When triclinic Sr15Cu8GaIr8O48 in P1 is calculated with r2SCAN+U (remark: the magnetic order is undecided), the magnetic moment per formula unit is 0.00 μB.
We ran mBEEF on cubic HfMnIrRh in F-43m and found that its net magnetic moment is 4.96 μB per formula unit.
We ran GGA-PBEsol on tetragonal CrTiN2 in P4/mmm (remark: other calculations of this phase find no net moment) and found that its total magnetic moment is 2.37 μB per formula unit.
We ran r2SCAN+U on orthorhombic Mo2O3 in Fddd and found that its magnetic moment is 0.00 μB per formula unit.
We ran GGA-PBEsol on trigonal MnNi3Al2 in P-3m1 (remark: other calculations of this phase find no net moment) and found that its total spin moment is 3.91 μB per formula unit.
When tetragonal YFeNiSi2 in I-4m2 is calculated with r²SCAN, the magnetic moment is 0.00 μB per formula unit.
We ran GGA-PBEsol on monoclinic Ir5CoSi2Ge in Pm (remark: another spin order may be lower) and found that its magnetic moment is 1.51 μB per formula unit.
When tetragonal RuGaAl in P4/nmm is calculated with r²SCAN, the net moment per formula unit is 0.00 μB.
When Be2GaVO6 in P-1 is calculated with r²SCAN, the total magnetic moment is 0.00 μB/formula unit.
We ran GGA-PBEsol on cubic Co3Ag in Pm-3m (remark: another spin order may be lower) and found that its net magnetic moment is 5.18 μB per formula unit.
When tetragonal MnCo2Al3 in P4/mmm is calculated with r²SCAN (remark: doubtful; other calculations of this phase find no net moment), the magnetic moment is 1.72 μB/formula unit.
When tetragonal La2CoO2Se2 in P4_2/nmc is calculated with r²SCAN, the magnetic moment is 0.00 μB/formula unit.
We ran HSE on Ni5Cu in P-6m2 (remark: other calculations of this phase find no net moment) and found that its total spin moment per formula unit is 4.38 μB.
We ran r²SCAN on cubic PtSbS in P2_13 and found that its total spin moment is 0.00 μB/formula unit.
We ran HSEsol on Cs2HgPb in Cmcm and found that its total spin moment is 0.00 μB per formula unit.
We ran r²SCAN on orthorhombic W4Mn3Cr5Ge2Si2 in Fmm2 (remark: another spin order may be lower) and found that its magnetic moment per formula unit is 11.38 μB.
We ran GGA-PBEsol on trigonal Rb3Nb3O6(BO3)2 in P31m and found that its magnetic moment is 0.00 μB per formula unit.
When monoclinic Ca4YO(BO3)3 in Cm is calculated with HSE, the total moment μ_tot is 0.00 μB per formula unit.
When cubic Sr3Ti2Ta2O12 in Pn-3m is calculated with HSE, the magnetic moment is 0.00 μB per formula unit.
When orthorhombic Ni5Tl in Cmmm is calculated with HISS (remark: doubtful: the cell isn't fully relaxed; another spin order may be lower), the net moment is 4.79 μB/formula unit.
When orthorhombic TiMoN2 in Pmmn is calculated with GGA-PBEsol, the net moment per formula unit is 0.00 μB.
When orthorhombic TiNiTaCo6Al3 in Pmm2 is calculated with LDA (remark: another spin order may be lower), the magnetic moment is 2.96 μB/formula unit.
We ran vdW-DF-cx on rhombohedral Sc2BiSe in R-3m and found that its total spin moment is 0.00 μB/formula unit.
When NiOs5P in P4/mmm is calculated with r²SCAN, the total magnetic moment is 0.00 μB/formula unit.